Computed values

| Crystal | Space group | Method | Result |
|---|---|---|---|
| RbLiSe | P4/nmm | r²SCAN+rVV10 | mean on site force constant (Rb) 35 N/m; mean on site force constant (Li) 38 N/m; mean on site force constant (Se) 62 N/m |
| NaCa2Al2(PO4)2(OH)F4·2H2O | P21/m | DFT-r2SCAN | mean on site force constant (F) 144 N/m |
| Ba₂Ru₃O₁₀ | C2/m | DFT-r2SCAN | mean on site force constant (Ba) 85 N/m; mean on site force constant (Ru) 535 N/m; mean on site force constant (O) 198 N/m |
| ZrCu₂P₂ | P-3m1 | DFT-r2SCAN | mean on site force constant (Zr) 136 N/m; mean on site force constant (Cu) 90 N/m; mean on site force constant (P) 188 N/m |
| LiEuP₄O₁₂ | C2/c | DFT-r2SCAN | mean on site force constant (Li) 73 N/m; mean on site force constant (Eu) 188 N/m; mean on site force constant (P) 1027 N/m; mean on site force constant (O) 388 N/m |
| AgIn3P2Te2 | P-4m2 | r²SCAN+rVV10 | mean on site force constant (Ag) 58 N/m; mean on site force constant (In) 128 N/m; mean on site force constant (P) 153 N/m; mean on site force constant (Te) 119 N/m |
| Li₄SeO₅ | C2/c | DFT-r2SCAN | mean on site force constant (Li) 75 N/m; mean on site force constant (Se) 797 N/m; mean on site force constant (O) 239 N/m |
| Na₂NiO₂ | Cmc2₁ | r²SCAN+U | mean on site force constant (Na) 68 N/m; mean on site force constant (Ni) 349 N/m; mean on site force constant (O) 199 N/m |
| Zr₆FeGa₂ | P-62m | DFT-r2SCAN | mean on site force constant (Zr) 110 N/m; mean on site force constant (Fe) 98 N/m; mean on site force constant (Ga) 99 N/m |
| FeZr₃F₁₅ | R-3c | r²SCAN+U | mean on site force constant (Fe) 292 N/m; mean on site force constant (Zr) 418 N/m; mean on site force constant (F) 132 N/m |
| MgHgTe₂ | P-4m2 | r²SCAN+rVV10 | mean on site force constant (Mg) 80 N/m; mean on site force constant (Hg) 62 N/m; mean on site force constant (Te) 99 N/m |
| SrCaCoN₂ | C2/m | DFT-r2SCAN | mean on site force constant (Sr) 111 N/m; mean on site force constant (Ca) 117 N/m; mean on site force constant (Co) 230 N/m; mean on site force constant (N) 162 N/m |
| HfZr2S6 | C2/m | r²SCAN+rVV10 | mean on site force constant (Hf) 184 N/m; mean on site force constant (Zr) 176 N/m; mean on site force constant (S) 132 N/m |
| Ag2ZnSnS4 | I-42m | DFT-r2SCAN | mean on site force constant (Ag) 46 N/m; mean on site force constant (Zn) 97 N/m; mean on site force constant (Sn) 214 N/m; mean on site force constant (S) 130 N/m |
| La₃Si₂O₈F | C2/c | DFT-r2SCAN | mean on site force constant (La) 190 N/m; mean on site force constant (Si) 749 N/m; mean on site force constant (O) 265 N/m; mean on site force constant (F) 49 N/m |
| LiCaAs | Pnma | DFT-r2SCAN | mean on site force constant (Li) 48 N/m; mean on site force constant (Ca) 75 N/m; mean on site force constant (As) 88 N/m |